MACE-MPA-0 (machine-learned potential) run on Ca2YSbO6 [Fm-3m] finished: volume of the unit cell = 575.7 Å³, number of atoms in the cell = 40
DFT-r2SCAN run on In2AlAs2Sb [Imm2] finished: volume of the unit cell (12 atoms) = 344.0 Å³, volume per atom = 28.67 Å³